Formula, Symmetry, Functional, Real part ε_1 of the complex permittivity for 633 nm light, Imaginary permittivity ε″ at 633 nm
lanthanum tin oxide La5Sn3O, P6_3/mcm, r²SCAN, 9.3, 14